Computed values

Sr4GeSb (space group C2/c, no. 15) by DFT (r2SCAN) -> magnetic moment per formula unit 0.30 μB
CuNi3Co4 (space group I4/mmm, no. 139) by DFT (r2SCAN) -> magnetic moment per formula unit 9.57 μB
Na5As2H (space group R3m, no. 160) by DFT (PBEsol) -> magnetic moment per formula unit 0.00 μB
NiPd (space group R-3m, no. 166) by DFT (r2SCAN) -> magnetic moment per formula unit 1.14 μB
FeTlO2 (space group P4_2/mnm, no. 136) by r2SCAN+U -> magnetic moment per formula unit 0.00 μB
W5Ta11 (space group Pm, no. 6) by DFT (r2SCAN) -> magnetic moment per formula unit 0.00 μB
alpha-MnSe by DFT (r2SCAN) -> magnetic moment per formula unit 0.00 μB